monoclinic calcium nickel carbide (Ca<sub>4</sub>Ni<sub>3</sub>C<sub>5</sub>) (space group #12), (010) facet, Ca<sub>4</sub>Ni<sub>3</sub>C<sub>5</sub>-terminated, with Ca<sub>4</sub>Ni<sub>3</sub>C<sub>5</sub> beneath
functional: r2SCAN
work function Φ: 3.42 eV

zircon-type YVO<sub>4</sub>, substitutional Mg on the Y site (Mg<sub>Y</sub>)
functional: r2SCAN with HSE06 band edges
unpaired-spin count for q = +1: 0.00
unpaired-spin count for q = 0: 1
unpaired-spin count for q = -1: 0.00

orthorhombic LaZrNO<sub>2</sub> (space group #24)
functional: r2SCAN
ΔE (vs. Pmma phase): -139.2 meV atom⁻¹

monoclinic LiCrGeS<sub>3</sub> (space group #11)
functional: r2SCAN+rVV10
intralayer electron effective mass: 1.9 m0
electron DOS mass m<sub>de</sub>: 5.4 m0
effective DOS N<sub>c</sub> (T = 300 K): 3.1e+20 cm^-3
splitting between the lowest CB and the next like-spin CB: 0.01 eV
hole effective mass: 1.4 m0
in-plane hole effective mass: 0.95 m0

rhombohedral Ti-Co compound Ti<sub>6</sub>Co<sub>7</sub> (space group #166)
functional: r2SCAN
Ti 3d orbital occupancy per atom: 3.0
Ti 3d-band center vs. E<sub>F</sub> (occupied states): -1.81 eV
Co 3d orbital occupancy per atom: 7.8
Co 3d-band center vs. E<sub>F</sub> (occupied states): -2.68 eV

orthorhombic potassium lithium oxide (KLiO) (space group #64), (001) facet, 6.4 Å film
functional: HSE06
mean distance to the closest neighbouring atom: 2.000 Å
film thickness (nucleus to nucleus): 4.907 Å
shortest interatomic distance: 1.701 Å

orthorhombic Cd<sub>3</sub>MnS<sub>3</sub>Se (space group #38)
functional: PBEsol
maximum spin magnetic moment on a single atom: 4.255 Bohr magnetons
magnetocrystalline anisotropy energy (positive for an easy axis): -0.002 meV atom⁻¹
E<sub>MCA</sub>/V (easy axis positive): -0.010 MJ/m³
element-resolved orbital moment for the most magnetic element: 0.003 Bohr magnetons

cubic Mn (space group #217)
functional: r2SCAN
remark: without LO-TO splitting
highest Γ-point phonon frequency: 298 cm-1

HfCuIn (space group P63mc)
functional: PET-OMat-S (machine-learned potential)
elastic stiffness coefficient c<sub>44</sub>: 69.61 GPa
Poisson's ratio (Voigt–Reuss–Hill average): 0.274
longitudinal sound velocity v<sub>l</sub> (polycrystalline): 4.106 km s⁻¹
transverse acoustic velocity v<sub>T</sub> in polycrystalline form: 2.289 km s⁻¹
Debye temperature (elastic): 285.6 K

Ba2InTaO6 (space group Fm-3m), K on Ba's site
functional: r2SCAN with HSE06 band edges
unpaired-spin count for q = +1: 0.00
unpaired-spin count for q = 0: 1
unpaired-spin count for q = -1: 0.00

tetragonal ordered Cs<sub>0.5</sub>Rb<sub>0.5</sub>CdP (space group #99), +0.8% biaxial strain in the (001) plane
functional: HSE06
lowest zone-center optical phonon frequency (negative if imaginary): 59.44 cm-1

trigonal strontium indium molybdenum fluoride (SrInMoF<sub>6</sub>) (space group #163)
functional: r2SCAN+U
bulk/shear modulus ratio: 2.85
longitudinal sound velocity: 3.00 km s⁻¹
shear wave velocity: 1.47 km s⁻¹
v<sub>m</sub>: 1.65 km s⁻¹
Debye temperature T<sub>D</sub>: 186 K
minimum lattice contribution to the thermal conductivity: 0.47 W/(m·K)

monoclinic Nb-Ru-Pd compound NbRuPd (space group #12)
functional: r2SCAN
real part of the relative permittivity at 633 nm: 4.5
Im(ε) at 633 nm: 38

monoclinic lithium zirconium ruthenium oxide (Li<sub>4</sub>ZrRuO<sub>6</sub>) (space group #5)
functional: r2SCAN
electron DOS mass m<sub>de</sub>: 5.3 m0
effective DOS N<sub>c</sub> (T = 300 K): 3e+20 cm^-3
splitting between the lowest CB and the next like-spin CB: 0.09 eV
hole effective mass: 6.6 m0
hole density-of-states effective mass: 8.3 m0
effective DOS N<sub>v</sub> (T = 300 K): 6e+20 cm^-3

Fm-3m Ni(100)/F-43m ZnSe(100)
functional: r2SCAN+rVV10 with HSE06 band edges
remark: this method failed a lab check: a barrier's change between two metals on one substrate
Φ<sub>Bn</sub>: 1.55 eV
Φ<sub>Bp</sub>: 0.794 eV
observed: Ni on ZnSe: Schottky barrier for electrons 1.49 eV (Ni/Au contact, vapour-phase-grown ZnSe), Schottky barrier for holes 0.96 eV (film, barrier for hole injection from Ni)

MnScCl6 (space group C2)
functional: r2SCAN+U+rVV10
Mn 3d orbital occupancy per atom: 5.1
band center ε_3d − E<sub>VBM</sub> of occupied Mn states: -3.98 eV
Sc 3d orbital occupancy per atom: 1.5
Cl 3p orbital occupancy per atom: 5.4
band center ε_3p − E<sub>VBM</sub> of occupied Cl states: -2.37 eV

orthorhombic Sr<sub>3</sub>O<sub>2</sub>(AsO<sub>4</sub>) (space group #36)
functional: r2SCAN
c-axis hole effective mass: 17 m0

monoclinic chromium titanium vanadium telluride (CrTiVTe<sub>4</sub>) (space group #8)
functional: r2SCAN
formation energy from the elements: -0.64 eV atom⁻¹

cubic Hf-Ta-V compound HfTaV<sub>4</sub> (space group #216)
functional: r2SCAN
total magnetic moment per atom: 0.32 μ_B/atom

tetragonal Zr-Fe-Cu compound Zr<sub>2</sub>FeCu (space group #123)
functional: r2SCAN
real part of the relative permittivity at 633 nm: 0.65
Im(ε) at 633 nm: 15

tetragonal silver lead plutonium chloride (AgPbPuCl<sub>6</sub>) (space group #102)
functional: HSE06
calculated E<sub>g</sub> (direct): 3.52 eV

tetragonal Nb-Au compound Nb<sub>3</sub>Au<sub>4</sub> (space group #139)
functional: MACE-MPA-0 (machine-learned potential)
elastic stiffness coefficient c<sub>11</sub>: 178.4 GPa
elastic stiffness coefficient c<sub>12</sub>: 189.4 GPa
elastic stiffness coefficient c<sub>13</sub>: 146.8 GPa
elastic stiffness coefficient c<sub>33</sub>: 263.0 GPa
elastic stiffness coefficient c<sub>44</sub>: 55.45 GPa

Ba3MgNb2O9 (space group P-3m1), electrons
functional: HSE06 + SOC
Seebeck coefficient α for a doping density of 1e+18/cm³ at 600 K: -678 uV/K
Seebeck coefficient α for a doping density of 1e+19/cm³ at 600 K: -482 uV/K
Seebeck coefficient α for a doping density of 1e+20/cm³ at 600 K: -300 uV/K
Seebeck coefficient α for a doping density of 1e+21/cm³ at 600 K: -150 uV/K

2H-WS2 (space group P63/mmc), Re on W's site next to a vacancy of W
functional: HSE06
remark: Re_W–v_W(-3) may not be converged; the donor level of Re_W is probably too deep; v_W(-3) may not be converged
E<sub>b</sub> (positive if bound) for Fermi level at the conduction band minimum: 1.27 eV